formula, space group, theory, independent-particle birefringence Δn in the long-wavelength limit, n(0) (IPA)
CdP4, P21/c, "r²SCAN with independent particles and HSE06's gap, at long wavelengths", 0.182, 3.26